DFT results

* half-Heusler NbIrGe in F-43m: DFT (r2SCAN) density 11.07 g cm⁻³, energy above the convex hull of competing phases -200 meV/atom, cohesion energy 6.54 eV/atom
* CaCu₃O₄ in Cmmm: DFT (r2SCAN) Curie–Weiss temperature -198 K
* PdIn₆Ga₂O₈ in Fm-3m, p-type carriers: HSE06+SOC (remark: The holes are so heavy that they may hop rather than move in bands, which the calculation assumes) peak τ-scaled power factor σS²/τ at 300 K 33 ×10¹⁰ W/(m K² s), peak τ-scaled power factor σS²/τ at 600 K 42 ×10¹⁰ W/(m K² s), peak τ-scaled power factor σS²/τ at 900 K 44 ×10¹⁰ W/(m K² s)
* KBSe2 in R-3c: r2SCAN+rVV10 formation energy per atom -0.76 eV/atom
* Mn₃Sn in Fm-3m: DFT (r2SCAN) (remark: not the ground state; without LO-TO splitting) ω_max(Γ) 208 1/cm
* VN₃S₂Br₂ in P-1: r2SCAN+rVV10 formation energy per atom -0.23 eV/atom
* Tl₂SnCl₅F in I4mm: hybrid DFT (HSE06) computed minimum direct energy gap 4.19 eV, computed band gap with SOC 3.70 eV, computed E_g^dir (with SOC) 4.19 eV
* CaSc2O4 in Cmcm, Gd on Ca's site: r2SCAN with HSE06 band edges (remark: further charges may be stable; Its formation energy is below zero at every Fermi level, so either the crystal takes up this defect in bulk, or a competing phase that would limit it isn't listed, or that is only the error of Gd's chemical potential) number of unpaired electrons outside 4f shells in charge state +1 0.00, number of unpaired electrons outside 4f shells in charge state 0 1
* Ba₂ZrO₄ in Pbam: DFT (r2SCAN) elastic stiffness C44 57.1 GPa, elastic stiffness C55 27.3 GPa, elastic stiffness C66 50.5 GPa
* Mn₂TiSe₆ in C2/m: r2SCAN+rVV10 average volume per atom 21.9 Å³/atom
* alpha-UH₂O₄: r2SCAN+D3(BJ) computed lowest direct bandgap 2.189 eV
* D022 VPd₃ in I4/mmm, calculated at 600 K: DFT (r2SCAN) (remark: metallic, and in good metals electrons carry most of the heat; the lattice part leaves out scattering by electrons, so may be too high) lattice thermal conductivity 3.2 W m-1 K-1, isotopically pure lattice thermal conductivity 3.2 W m-1 K-1, κ_L at 100 nm grain size 2.8 W m-1 K-1, lattice heat diffusivity 1.1 mm²/s, constant-volume volumetric heat capacity ρc_v 2.82 MJ/(m³ K), heat-capacity-weighted relative anharmonic linewidth (% of phonon frequency) 2.8